r²SCAN predicts that Ga2SbP [I-42d] has a lattice thermal conductivity along the a axis at 300 K from the Boltzmann transport equation with r2SCAN of 28.56 W/m·K, a lattice thermal cond. κ_latt ∥ b (T = 300 K, r2SCAN, Boltzmann eq.) of 28.56 W/m·K, a phonon thermal conductivity along the c axis at 300 K from r2SCAN Boltzmann transport calculations of 25.44 W/m·K, a cutoff MFP giving half of the total lattice thermal conductivity at 300 K by the BTE with the r2SCAN meta-GGA of 295.5 nm, a r2SCAN-BTE orientationally averaged lattice thermal conductivity at 300 K in the isotopically pure limit of 28.63 W/m·K and a Γ_4ph/Γ_total of heat-carrying phonons (r2SCAN, 300 K) of 14 %. r²SCAN gives Cu3Ga3SiSe8 [P-4, #81] a lattice thermal conductivity along the a axis at 300 K from the Boltzmann transport equation with r2SCAN of 5.59 W/m·K, a lattice thermal cond. κ_latt ∥ b (T = 300 K, r2SCAN, Boltzmann eq.) of 5.59 W/m·K, a phonon thermal conductivity along the c axis at 300 K from r2SCAN Boltzmann transport calculations of 6.23 W/m·K, a cutoff MFP giving half of the total lattice thermal conductivity at 300 K by the BTE with the r2SCAN meta-GGA of 188.8 nm, a r2SCAN-BTE orientationally averaged lattice thermal conductivity at 300 K in the isotopically pure limit of 5.86 W/m·K and a 4-phonon to total scattering rate ratio for heat-carrying modes (phonon BTE, r2SCAN, 300 K) of 10.0 %. r²SCAN predicts that Cs2LiBiO3 [P21/m, #11] has a lattice thermal conductivity along the a axis at 300 K from the Boltzmann transport equation with r2SCAN of 0.57 W/m·K, a lattice thermal cond. κ_latt ∥ b (T = 300 K, r2SCAN, Boltzmann eq.) of 1.17 W/m·K, a phonon thermal conductivity along the c axis at 300 K from r2SCAN Boltzmann transport calculations of 0.65 W/m·K, a cutoff MFP giving half of the total lattice thermal conductivity at 300 K by the BTE with the r2SCAN meta-GGA of 8.4 nm, a r2SCAN-BTE orientationally averaged lattice thermal conductivity at 300 K in the isotopically pure limit of 0.79 W/m·K and a 4-phonon to total scattering rate ratio for heat-carrying modes (phonon BTE, r2SCAN, 300 K) of 19.0 %. r²SCAN gives BaPo [Fm-3m] a lattice thermal conductivity along the a axis at 300 K from the Boltzmann transport equation with r2SCAN of 5.60 W/m·K, a lattice thermal cond. κ_latt ∥ b (T = 300 K, r2SCAN, Boltzmann eq.) of 5.60 W/m·K, a phonon thermal conductivity along the c axis at 300 K from r2SCAN Boltzmann transport calculations of 5.60 W/m·K, a cutoff MFP giving half of the total lattice thermal conductivity at 300 K by the BTE with the r2SCAN meta-GGA of 31.3 nm, a r2SCAN-BTE orientationally averaged lattice thermal conductivity at 300 K in the isotopically pure limit of 5.61 W/m·K and a 4-phonon to total scattering rate ratio for heat-carrying modes (phonon BTE, r2SCAN, 300 K) of 18.7 %. r²SCAN predicts that CdZnSi2P4 [I-4, #82] has a lattice thermal conductivity along the a axis at 300 K from the Boltzmann transport equation with r2SCAN of 15.75 W/m·K, a lattice thermal cond. κ_latt ∥ b (T = 300 K, r2SCAN, Boltzmann eq.) of 15.75 W/m·K, a phonon thermal conductivity along the c axis at 300 K from r2SCAN Boltzmann transport calculations of 14.81 W/m·K, a cutoff MFP giving half of the total lattice thermal conductivity at 300 K by the BTE with the r2SCAN meta-GGA of 415.5 nm, a r2SCAN-BTE orientationally averaged lattice thermal conductivity at 300 K in the isotopically pure limit of 15.96 W/m·K and a Γ_4ph/Γ_total of heat-carrying phonons (r2SCAN, 300 K) of 6.9 %. r²SCAN predicts that Y6MnSi2S14 [P3, #143] (remark: without scattering by spins) has a lattice thermal conductivity along the a axis at 300 K from the Boltzmann transport equation with r2SCAN of 1.87 W/m·K, a lattice thermal cond. κ_latt ∥ b (T = 300 K, r2SCAN, Boltzmann eq.) of 1.87 W/m·K, a phonon thermal conductivity along the c axis at 300 K from r2SCAN Boltzmann transport calculations of 2.13 W/m·K, a r2SCAN-BTE orientationally averaged lattice thermal conductivity at 300 K in the isotopically pure limit of 1.97 W/m·K and a largest eigenvalue of κ_lat (r2SCAN, phonon BTE, T = 300 K) of 2.13 W/m·K.